compound; space group; functional; result
monoclinic CLa2Si2W2; C2/m, #12; r2SCAN meta-GGA; "La 5d PDOS at EF (states/eV/La atom) 0.27; La 4f PDOS at EF (states/eV/La atom) 0.039; W 5d PDOS at EF (states/eV/W atom) 0.41; Si 3p PDOS at EF (states/eV/Si atom) 0.060; C 2p PDOS at EF (states/eV/C atom) 0.039"
Y8RuGa2; C2/m; r2SCAN meta-GGA; "Y 4d PDOS at EF (states/eV/Y atom) 0.71; Ru 4d PDOS at EF (states/eV/Ru atom) 0.30; Ga 4s PDOS at EF (states/eV/Ga atom) 0.014; Ga 4p PDOS at EF (states/eV/Ga atom) 0.24"
orthorhombic AlB4Nb3; Pmmm, #47; r2SCAN meta-GGA; "Nb 4d PDOS at EF (states/eV/Nb atom) 1.06; Al 3p PDOS at EF (states/eV/Al atom) 0.17; B 2p PDOS at EF (states/eV/B atom) 0.10"
orthorhombic Al9Au2Sr3; Immm, #71; r2SCAN meta-GGA; "Sr 4d PDOS at EF (states/eV/Sr atom) 0.52; Au 5d PDOS at EF (states/eV/Au atom) 0.073; Al 3p PDOS at EF (states/eV/Al atom) 0.27"
Sr4InN; Cmcm; r2SCAN+rVV10; "Sr 4d PDOS at EF (states/eV/Sr atom) 0.41; In 5s PDOS at EF (states/eV/In atom) 0.012; In 5p PDOS at EF (states/eV/In atom) 1.06; N 2p PDOS at EF (states/eV/N atom) 0.049"
orthorhombic Ag3Te2; Ibam, #72; r2SCAN meta-GGA; "Ag 4d PDOS at EF (states/eV/Ag atom) 0.13; Te 5s PDOS at EF (states/eV/Te atom) 0.010; Te 5p PDOS at EF (states/eV/Te atom) 0.81"
tetragonal MgPt3Sn4Sr2; P-4m2, #115; r2SCAN meta-GGA; "Sr 4d PDOS at EF (states/eV/Sr atom) 0.41; Pt 5d PDOS at EF (states/eV/Pt atom) 0.30; Sn 5s PDOS at EF (states/eV/Sn atom) 0.046; Sn 5p PDOS at EF (states/eV/Sn atom) 0.52"
ScCu2Zn10; Fmmm; r2SCAN meta-GGA; "Sc 3d PDOS at EF (states/eV/Sc atom) 1.31; Cu 3d PDOS at EF (states/eV/Cu atom) 0.11; Zn 3d PDOS at EF (states/eV/Zn atom) 0.009"
tetragonal CaMg6Zr; P4/mmm, #123; r2SCAN meta-GGA; "Ca 3d PDOS at EF (states/eV/Ca atom) 0.79; Zr 4d PDOS at EF (states/eV/Zr atom) 1.28"
monoclinic Cu3GaPt2; C2/c, #15; r2SCAN meta-GGA; "Pt 5d PDOS at EF (states/eV/Pt atom) 0.24; Cu 3d PDOS at EF (states/eV/Cu atom) 0.11; Ga 4s PDOS at EF (states/eV/Ga atom) 0.096; Ga 4p PDOS at EF (states/eV/Ga atom) 0.30"
orthorhombic Au3Sr2Zn5; Ibam, #72; r2SCAN meta-GGA; "Sr 4d PDOS at EF (states/eV/Sr atom) 0.64; Au 5d PDOS at EF (states/eV/Au atom) 0.052; Zn 3d PDOS at EF (states/eV/Zn atom) 0.006"
Bi2CuSnS5; Cmc21; r2SCAN meta-GGA; "Bi 6s PDOS at EF (states/eV/Bi atom) 0.013; Bi 6p PDOS at EF (states/eV/Bi atom) 0.13; Cu 3d PDOS at EF (states/eV/Cu atom) 0.20; Sn 5s PDOS at EF (states/eV/Sn atom) 0.73; Sn 5p PDOS at EF (states/eV/Sn atom) 0.063; S 3p PDOS at EF (states/eV/S atom) 0.31"
tetragonal Au2Cu4Zn; I4/mmm, #139; r2SCAN meta-GGA; "Cu 3d PDOS at EF (states/eV/Cu atom) 0.10; Au 5d PDOS at EF (states/eV/Au atom) 0.072; Zn 3d PDOS at EF (states/eV/Zn atom) 0.005"
Hf2Al3; Fdd2; r2SCAN meta-GGA; "Hf 5d PDOS at EF (states/eV/Hf atom) 0.82; Al 3p PDOS at EF (states/eV/Al atom) 0.15"
Y3Cu2Ag4; C2/m; r2SCAN meta-GGA; "Y 4d PDOS at EF (states/eV/Y atom) 1.19; Cu 3d PDOS at EF (states/eV/Cu atom) 0.081; Ag 4d PDOS at EF (states/eV/Ag atom) 0.046"
monoclinic AuSb2Se; C2/m, #12; r2SCAN meta-GGA; "Au 5d PDOS at EF (states/eV/Au atom) 0.096; Sb 5s PDOS at EF (states/eV/Sb atom) 0.038; Sb 5p PDOS at EF (states/eV/Sb atom) 0.61; Se 4p PDOS at EF (states/eV/Se atom) 0.43"